Computed values

r²SCAN predicts that V3RhN (Pm-3m) has a volume-normalized absorption cross-section of a small spherical particle in water, averaged over λ = 400–700 nm of 10.7 μm² per μm³.